Simulation summary

| Compound | Symmetry | System | Theory | Remark | Result |
|---|---|---|---|---|---|
| cubic distrontium silicide | Fm-3m | - | r2SCAN | - | G-modulus 19.8 GPa; Young's modulus E 48.9 GPa; transverse contraction ratio 0.24; calculated density 3.04 g cm⁻³; hydrostatic bulk modulus 30.9 GPa; universal anisotropy factor AU 0.55 |
| ferroelectric orthorhombic hafnia | - | V(O)-V(Hf) associate | HSE06 | the host may rearrange around v_Hf–v_O(+2); a lower state of v_Hf–v_O(+2) may be missing; shallow levels aren't counted | most positive stable net charge 2 e |
| Ca2GeBr6 | P-31m | - | r2SCAN+rVV10 | - | first-neighbor distance r(Ge–Br) 2.82 Å; first-neighbor distance r(Ca–Br) 2.89 Å |
| LiLuW2O8 | P2/c | - | r2SCAN | - | mean on-site interatomic force constant (IFC) for Li 38 N/m; mean on-site interatomic force constant (IFC) for Lu 220 N/m; mean on-site interatomic force constant (IFC) for W 806 N/m; mean on-site interatomic force constant (IFC) for O 265 N/m |
| Suzuki-type Li6MgBr8 | - | - | r2SCAN | - | highest phonon frequency ω_max 356 cm⁻¹; centroid of the phonon DOS 148 cm⁻¹; first-moment Debye temperature 283 K; widest gap in the phonon density of states 13 cm⁻¹; E_ZPE 27.4 meV atom⁻¹; constant-volume specific heat (Cv, 298 K) 0.504 kJ/(kg K) |
| Pd3SnTe | Pmmn | - | r2SCAN+rVV10 | - | L* (CIELAB colour) 83; CIE 1976 a* coordinate -1; b* value 10; chroma C* 10 |
| β-vanadium(V) oxide | P21/m | v(O) center, Wyck. 2e, frac. coords [0.68, 0.25, 0.0] | DD-RSH-CAM | further charges may be stable | (2+/+) CTL below the CBM 2.75 eV |
| Ca2Mg12Ga7 | P-3 | - | r2SCAN | - | Ca 3d contribution to N(EF) in states per eV per Ca atom 0.31; Ga 4s contribution to N(EF) in states per eV per Ga atom 0.034; Ga 4p contribution to N(EF) in states per eV per Ga atom 0.71 |
| SrCuIrO6 | C2 | - | r2SCAN and HSE06 | - | low-frequency dielectric constant 12.6 |
| CaSc2Au4Zn | R-3m | - | r2SCAN | metallic, and in good metals electrons carry most of the heat | K/G 4.11; speed of sound (longitudinal) 2.75 km s⁻¹; vt 1.18 km s⁻¹; mean sound speed 1.33 km s⁻¹; ΘD 147 K; minimum lattice thermal conductivity 0.39 W/(m K) |
| Cs(NH3)2Te | C2/c | - | r2SCAN+rVV10 | - | visible light transmittance of a 10 nm film 97 %; spectral width of the indefinite-permittivity range 1.56 eV; mean imaginary part of the interband dielectric function from 800 to 2500 nm 0.00 |
| HgGaSeCl | P3m1 | - | r2SCAN+rVV10 | - | Vzz at the Ga nucleus -5.51 ×10²¹ V/m²; (Vxx − Vyy)/Vzz at the Ga site 0.00; magnitude of the Ga quadrupole coupling constant 22.8 MHz; highest zero-field quadrupole resonance frequency of the Ga nuclei 11.4 MHz; Vzz at the Se nucleus -12.2 ×10²¹ V/m²; (Vxx − Vyy)/Vzz at the Se site 0.00 |
| MgCu4Sb2 | P42/mnm | - | r2SCAN | - | λ_dip (reflectance) 440 nm; R at the reflectance dip 51 % |
| Ba2LaTaSe6 | R-3 | - | MACE-MPA-0+D3(BJ) (machine-learned potential) | - | bulk modulus B 55 GPa |
| CaTiW(PO4)3 | Cc | - | r2SCAN+U | - | magnitude of the Ti quadrupole coupling constant 54.8 MHz; highest zero-field quadrupole resonance frequency of the Ti nuclei 11.7 MHz; Vzz at the W nucleus -26.0 ×10²¹ V/m²; (Vxx − Vyy)/Vzz at the W site 0.79 |
| Cu2Hg0.25Fe0.75GeS4 | I-42m | randomly substituted solid solution | r2SCAN | - | mean separation between nearest-neighbor mercury and sulfur atoms 2.55 Å; mean separation between nearest-neighbor iron and sulfur atoms 2.33 Å |